First-principles data

crystal & space group & functional & result \\
\hline
Na2RuO3 & C2/c & r2SCAN meta-GGA & unit-cell volume (48 atoms) 531.4 Å³ \\
RuPtCuAl$_3$ & #38 & r²SCAN+SOC & unit-cell volume (Z = 2) 166.2 Å³; volume per atom 13.85 Å³ \\
Be$_3$ReN$_4$ & #121 & r2SCAN meta-GGA & unit-cell volume 142.2 Å³; number of atoms in the cell 16 \\
AgCl & P63/mmc & WC & unit-cell volume (Z = 2) 78.67 Å³; volume per atom 19.67 Å³ \\
Ca$_2$NiP & #38 & r2SCAN meta-GGA & unit-cell volume (8 atoms) 173.4 Å³ \\
MoRu$_3$Si$_2$ & #123 & r²SCAN+rVV10 & unit-cell volume 78.19 Å³; number of formula units Z 1 \\
AgGa$_4$ & #63 & r2SCAN meta-GGA & unit-cell volume (Z = 4) 374.0 Å³; volume per atom 18.70 Å³ \\
Sn5Si3 & P3m1 & MACE-MPA-0 (machine-learned potential) & unit-cell volume 471.1 Å³; number of formula units Z 2; volume per atom 29.44 Å³ \\
Cu$_4$CdHgBr$_8$ & #38 & DFT (PBEsol) & unit-cell volume 737.0 Å³; number of formula units Z 2; volume per atom 26.32 Å³ \\
La$_3$In$_4$ & #71 & r2SCAN meta-GGA & unit-cell volume 446.3 Å³; number of atoms in the cell 14 \\
Ba2GeSiN4 & I-4 & r2SCAN meta-GGA & unit-cell volume 241.5 Å³; number of formula units Z 2; volume per atom 15.10 Å³ \\
SnN$_2$ & #187 & r2SCAN meta-GGA & unit-cell volume 35.64 Å³; number of atoms in the cell 3 \\
Sr$_2$Y$_2$Cu$_{13}$ & #166 & DFT (PBE) & unit-cell volume (hexagonal axes, 51 atoms) 1029 Å³ \\
SrAu$_2$Sn$_2$ & #129 & PET-MAD-S 1.6 (machine-learned potential) & unit-cell volume 252.4 Å³; number of atoms in the cell 10 \\
LiNbRuGe & #216 & DFT (PBEsol) & unit-cell volume 221.6 Å³; number of atoms in the cell 16 \\
TiGe3O8 & Immm & DFT (PBEsol) & unit-cell volume 236.0 Å³; number of atoms in the cell 24 \\
BaSrHfZrO6 & C2/c & MACE-MPA-0+D3(BJ) (machine-learned potential) & unit-cell volume (40 atoms) 577.0 Å³ \\
Mg$_6$Ga$_2$N & #225 & r2SCAN meta-GGA & unit-cell volume (Z = 4) 630.4 Å³ \\
Cu$_2$InAlTe$_4$ & #82 & HSE06 hybrid DFT & unit-cell volume 465.4 Å³; number of atoms in the cell 16 \\
WNbS$_3$Te & #187 & PBE+D3(BJ) & unit-cell volume (Z = 2) 231.2 Å³; volume per atom 19.27 Å³ \\
LaFe$_2$AsN & #63 & r2SCAN meta-GGA & unit-cell volume 309.2 Å³; number of atoms in the cell 20 \\
Hf$_4$AsGeN$_2$ & #187 & DFT (PBEsol) & unit-cell volume 119.5 Å³; number of formula units Z 1 \\
Tl$_2$AsF$_5$ & #42 & vdW-DF-cx & unit-cell volume (32 atoms) 624.0 Å³ \\
Nb2CN & Pmmn & DFT (PBEsol) & unit-cell volume 86.36 Å³; number of formula units Z 2 \\
Ga$_6$Se$_5$S & #156 & MACE-MPA-0+D3(BJ) (machine-learned potential) & unit-cell volume 290.8 Å³; number of atoms in the cell 12 \\
zinc-blende copper(I) chloride & - & DFT (PBEsol) & unit-cell volume 147.9 Å³; number of formula units Z 4; volume per atom 18.48 Å³ \\
zinc-blende scandium nitride & - & DFT (PBE) & unit-cell volume (8 atoms) 116.7 Å³ \\
In$_4$AlAs$_4$Sb & #82 & PBEsol+D3 & unit-cell volume 560.9 Å³; number of formula units Z 2 \\
ZrTaMoSi$_6$ & #3 & r2SCAN meta-GGA & unit-cell volume 132.2 Å³; number of formula units Z 1 \\
SrCaO$_4$ & #12 & HSE06 hybrid DFT & unit-cell volume (12 atoms) 167.2 Å³ \\
CsZr$_5$As$_3$ & #63 & r2SCAN meta-GGA & unit-cell volume 901.8 Å³; number of formula units Z 4; volume per atom 25.05 Å³ \\
Pu$_4$C$_2$Cl$_5$ & #71 & r2SCAN meta-GGA & unit-cell volume 494.6 Å³; number of atoms in the cell 22; volume per atom 22.48 Å³ \\